1. CdMg₂SeS₂ [Cmc2₁]: r²SCAN+rVV10 bulk-to-shear modulus ratio 3.27, longitudinal elastic wave velocity (vl) 4.86 km s⁻¹, S-wave velocity VS 2.27 km s⁻¹, average elastic wave velocity vm 2.55 km s⁻¹, ΘD 262 K, minimum lattice thermal conductivity κ_min 0.62 W/m·K
2. HfNi₉Ge₂ (hafnium nickel germanide) [P4/mmm]: r2SCAN (remark: metallic, and in good metals electrons carry most of the heat) bulk-to-shear modulus ratio 2.28, longitudinal elastic wave velocity (vl) 5.69 km s⁻¹, S-wave velocity VS 2.99 km s⁻¹, average elastic wave velocity vm 3.35 km s⁻¹, ΘD 441 K, minimum lattice thermal conductivity κ_min 1.3 W/m·K